Computed values

crystal  symmetry  functional  remark  result
TiGaO3 (titanium gallium oxide)  R3c, rhombohedral  LDA  another spin order may be lower  net magnetic moment 0.99 μB per formula unit
TiNi12Si3 (titanium nickel silicide)  Im-3m, cubic  r²SCAN  -  net magnetic moment 0.00 μB per formula unit
Li2C3Se  P-3m1, trigonal  r²SCAN  -  total magnetic moment 0.00 μB/formula unit
SBr2  R-3, rhombohedral  r2SCAN+D4  -  total spin moment per formula unit 0.00 μB
Cs2La2GeS2  R-3m, rhombohedral  optB86b-vdW  -  total spin moment 0.00 μB per formula unit
Sr3CoIrO6 (strontium cobalt iridium oxide)  R-3c, rhombohedral  GGA-PBE  -  M_tot 3.99 μB per formula unit
BaAuAs (barium gold arsenide)  I41md, tetragonal  r²SCAN  -  magnetic moment per formula unit 0.00 μB
MnZnPd2 intermetallic  Pmmm, orthorhombic  GGA-PBEsol  other calculations of this phase find no net moment  magnetic moment 4.37 μB per formula unit